crystal & symmetry & functional & cell volume [Å³] & number of atoms in the cell \\
\hline
intermetallic Zr$_2$FeZn & Cmmm & PBEsol & 133.3 & 8 \\
NiPd$_2$F$_9$ (nickel palladium fluoride) & P321 & r²SCAN & 154.2 & 12 \\